* La₅Sn₂Ge [Pbam, #55]: r²SCAN energy above hull 20 meV/atom, cohesive energy 4.60 eV/atom, states at Fermi level 0.52 per eV per atom, unenhanced Sommerfeld coefficient 9.92 mJ/(mol K²), density 6.22 g/cm³, formation energy with spin-orbit coupling -0.845 eV/atom
* titanium sesquisulfide (Ti2S3) [C2/c, #15]: r²SCAN energy above hull 47 meV/atom, cohesive energy 5.24 eV/atom, states at Fermi level 0.56 per eV per atom, unenhanced Sommerfeld coefficient 6.60 mJ/(mol K²), density 3.65 g/cm³ [measured: Ti2S3 (hexagonal): density = 3.56 g/cm³]
* Ba4Po3O10 [I4/mmm]: r²SCAN energy above hull 16 meV/atom, cohesive energy 4.58 eV/atom, states at Fermi level 0.002 per eV per atom, unenhanced Sommerfeld coefficient 0.09 mJ/(mol K²), density 7.30 g/cm³, formation energy with spin-orbit coupling -1.934 eV/atom
* ScZr2Ir4Zn [R-3m]: r²SCAN energy above hull 49 meV/atom, cohesive energy 6.53 eV/atom, states at Fermi level 0.44 per eV per atom, unenhanced Sommerfeld coefficient 8.32 mJ/(mol K²), density 13.33 g/cm³, formation energy with spin-orbit coupling -0.839 eV/atom
* Nb₂Cr₄Zn₃C₃ [C2/c, #15]: r²SCAN energy above hull 45 meV/atom, cohesive energy 4.72 eV/atom, states at Fermi level 0.25 per eV per atom, unenhanced Sommerfeld coefficient 7.2 mJ/(mol K²), density 7.26 g/cm³
* LaCo₂Al [P6₃/mmc, #194]: r²SCAN energy above hull 87 meV/atom, cohesive energy 4.46 eV/atom, states at Fermi level 0.59 per eV per atom, unenhanced Sommerfeld coefficient 5.60 mJ/(mol K²), density 5.95 g/cm³
* BiRhGeO₆ [P3̄1c, #163]: r²SCAN energy above hull 73 meV/atom, cohesive energy 4.43 eV/atom, states at Fermi level 0.16 per eV per atom, unenhanced Sommerfeld coefficient 3.51 mJ/(mol K²), density 7.31 g/cm³, formation energy with spin-orbit coupling -1.186 eV/atom
* ZrPt₃Al₂ [P6₃/mmc, #194]: r²SCAN energy above hull 18 meV/atom, cohesive energy 6.16 eV/atom, states at Fermi level 0.35 per eV per atom, unenhanced Sommerfeld coefficient 4.92 mJ/(mol K²), density 12.52 g/cm³, formation energy with spin-orbit coupling -1.158 eV/atom
* CaAg₂Ga₆ [Immm, #71]: r²SCAN energy above hull 101 meV/atom, cohesive energy 2.90 eV/atom, states at Fermi level 0.37 per eV per atom, unenhanced Sommerfeld coefficient 7.74 mJ/(mol K²), density 6.25 g/cm³
* TaNb₆Zn [Amm2, #38]: r²SCAN energy above hull 53 meV/atom, cohesive energy 6.00 eV/atom, states at Fermi level 1.06 per eV per atom, unenhanced Sommerfeld coefficient 20.00 mJ/(mol K²), density 9.47 g/cm³, formation energy with spin-orbit coupling 0.003 eV/atom
* HfNiAuAl [P3̄m1, #164]: r²SCAN energy above hull 34 meV/atom, cohesive energy 5.12 eV/atom, states at Fermi level 0.43 per eV per atom, unenhanced Sommerfeld coefficient 4.08 mJ/(mol K²), density 11.79 g/cm³, formation energy with spin-orbit coupling -0.636 eV/atom
* MnCo4Sn6 [Cm]: r²SCAN energy above hull 124 meV/atom, cohesive energy 3.71 eV/atom, states at Fermi level 0.43 per eV per atom, unenhanced Sommerfeld coefficient 11.2 mJ/(mol K²), density 8.31 g/cm³, formation energy with spin-orbit coupling 0.078 eV/atom